Simulation summary

r2SCAN gives W2As3 (C2/m, No. 12) (remark: metallic, and in good metals electrons carry most of the heat) a K/G of 1.69, a v_l of 4.79 km s⁻¹, a transverse elastic wave velocity v_t of 2.75 km s⁻¹, an average sound speed v_avg of 3.06 km s⁻¹, a Θ_D of 351 K and a κ_L,min of 0.85 W/(m K).
r2SCAN predicts that Pd2Cu2Ag7 (C2/m) has an average volume per atom of 16.3 Å³/atom.